Within TASK, rhombohedral Sn3Al5Ir8W2Ta6Li3 in #160 is found to have a calculated excess of the least direct gap over the band gap in TASK of 0.02 eV.

Within TASK, monoclinic ZnNa2SiO4 in #7 is found to have a calculated excess of the least direct gap over the band gap in TASK of 0.20 eV.